BeCdSi2As4 in I-4; DFT (r2SCAN); highest polar LO phonon frequency: 478 1/cm
Th2O(PO4)2 in Cmce; DFT (r2SCAN); highest polar LO phonon frequency: 1223 1/cm
CsCoCl3·2H2O in Pcca; r²SCAN+U and HSE06; highest polar LO phonon frequency: 3549 1/cm
PtGeS in Pca2_1; DFT (r2SCAN); highest polar LO phonon frequency: 364 1/cm
MgCrTi(PO4)3 in R3c; r²SCAN+U and HSE06; highest polar LO phonon frequency: 1286 1/cm
Ca5(PO4)3Br in P6_3/m; DFT (r2SCAN); highest polar LO phonon frequency: 1122 1/cm
CaV2O5 in Cmcm; r²SCAN+U and HSE06; highest polar LO phonon frequency: 1077 1/cm
MgZn2Ti3O8 in C2/m; r²SCAN+U and HSE06; highest polar LO phonon frequency: 728 1/cm